Task: estimate the DFT (r2SCAN) result for ScAl₂Si (I4/mmm, no. 139).
Answer: density 3.17 g/cm³, energy above competing phases 72 meV/atom, cohesive energy 4.37 eV/atom and states at Fermi level 0.27 per eV per atom

Q: What does PBE+D3(BJ) give for ordered HfS₀.₄Se₁.₆ (P3̄m1, no. 164) (P3̄m1 ordered phase, 20% dissimilar pairs)?
A: The density is 7.423 g/cm³, the mean distance to the nearest neighbour is 2.632 Å, the lattice constant a is 3.694 Å and the lattice constant c is 30.07 Å.